Calculated properties

## bixbyite In2O3 (space group Ia-3, #206), Ti replacing In adjacent to C replacing O (Ti_In–C_O)
HSE06 results
transition level above valence band (+2/+1): 2.41 eV
transition level below conduction band (+2/+1): 0.20 eV

## Ba2YTaO6 (barium yttrium tantalum oxide) (space group C2/m, #12)
HSE06 results
density: 7.098 g/cm³
mean distance to the nearest neighbour: 2.174 Å
lattice constant a: 10.32 Å
lattice constant b: 5.959 Å
lattice constant c: 5.975 Å
β of the conventional cell: 125.3 °

## InTaP2O12S (space group Cc, #9), Sn replacing In (Sn_In)
r2SCAN with HSE06 band edges results
emission width at 300 K (hole capture at charge 0): 0.82 eV

## intermetallic Sr2PdAu3Al4 (space group P-4m2, #115)
r2SCAN results
superconducting gap: 0.083 meV
London penetration depth: 50 nm
coherence length: 1100 nm
Sommerfeld coefficient with phonon enhancement: 15 mJ/(K² mol of formula units)
states of both spins at Fermi level: 0.43 per eV per atom
plasma energy: 4.8 eV